DFT results

According to PET-MAD-S 1.6 (machine-learned potential), triclinic Cu2W2O7 (space group P-1) has a volume of the conventional unit cell of 267.3 Å³ and a number of atoms in the cell of 22.
According to r²SCAN, La2YAl (space group P4/mmm) has a cell volume V of 119.2 Å³ and a number of formula units Z of 1.
According to GGA-PBEsol, cubic ThFe4P12 (space group Im-3) has a volume of the conventional unit cell (34 atoms) of 460.7 Å³ and a volume per atom of 13.55 Å³.
At the DFT-LDA level, orthorhombic VPd2 (space group Immm) shows a cell volume of 81.06 Å³ and a number of formula units Z of 2.
According to SevenNet-l3i5 (machine-learned potential), tetragonal Pb4SSe2Te (space group P4/mmm) has a volume of the conventional unit cell of 246.3 Å³, a number of formula units Z of 1 and a volume per atom of 30.79 Å³.
At the DFT-LDA level, V2O5 (space group I4/mmm) shows a cell volume V (Z = 2) of 208.0 Å³.
At the HSE level, W4TiC5 (space group Amm2) shows a volume of the unit cell (Z = 2) of 206.6 Å³.
According to GGA-PBEsol, trigonal SrAg2Te2 (space group P-3m1) has a volume of the conventional unit cell of 139.9 Å³ and a number of atoms in the cell of 5.
At the GGA-PBEsol level, monoclinic Hg6SeSTe4 (space group Cm) shows a unit cell volume of 769.0 Å³ and a number of formula units Z of 2.
According to r²SCAN, Y2Ta3Ge4 (space group P21/c) has a unit-cell volume of 335.0 Å³ and a number of atoms in the cell of 18.
According to MACE-MPA-0 (machine-learned potential), vanadium(IV) oxide(R) has a cell volume V (Z = 2) of 62.04 Å³.
At the rVV10 level, SnZnSe2 (space group R3m) shows a unit cell volume (hexagonal axes, Z = 3) of 341.8 Å³.